## magnesium nickel carbide (Mg$_2$Ni$_4$C) in No. 227
r²SCAN results
total magnetic moment: 0.00 μB/formula unit

## Cr2Cl5 in C2/c
GGA-PBE results
remark: another spin order may be lower
total magnetic moment: 7.0 μB/formula unit

## tetragonal Ru2PrP2 in I4/mmm
r²SCAN results
remark: 4f moments left out
total magnetic moment: 0.00 μB/formula unit

## intermetallic HfV$_3$Ru$_4$ in No. 123
HSEsol results
remark: another spin order may be lower
total magnetic moment: 2.96 μB/formula unit

## intermetallic Nb$_3$Mn$_3$Al$_2$ in No. 160
GGA-PBEsol results
remark: another spin order may be lower
total magnetic moment: 4.03 μB/formula unit

## cubic CsMnF3 in Pm-3m
LDA+U results
total magnetic moment: 0.00 μB/formula unit

## Sn2Sb2Te5 in P-3m1
HSE06+D3 results
total magnetic moment: 0.00 μB/formula unit

## strontium cadmium selenide (SrCdSe$_2$) in No. 160
r²SCAN+rVV10 results
total magnetic moment: 0.00 μB/formula unit

## intermetallic Ni$_3$Cu$_2$Co$_2$ in No. 12
MS1 results
remark: another spin order may be lower
total magnetic moment: 5.67 μB/formula unit

## manganese vanadium boride (MnV$_2$B$_4$) in No. 71
HSE results
remark: another spin order may be lower
total magnetic moment: 2.79 μB/formula unit

## calcium aluminum nitride (Ca$_3$Al$_6$N$_8$) in No. 55
r²SCAN results
total magnetic moment: 0.00 μB/formula unit

## tetragonal HfO$_3$Sr
PBE0 results
total magnetic moment: 0.00 μB/formula unit

## La3Al2O7 in I4/mmm
r²SCAN results
total magnetic moment: 0.00 μB/formula unit

## intermetallic YAu$_2$Al in No. 225
r²SCAN results
total magnetic moment: 0.00 μB/formula unit

## magnesium gallium boride (Mg$_4$Ga$_3$B$_6$) in No. 166
r²SCAN results
total magnetic moment: 0.00 μB/formula unit

## LaOSe in No. 14
r²SCAN results
total magnetic moment: 0.00 μB/formula unit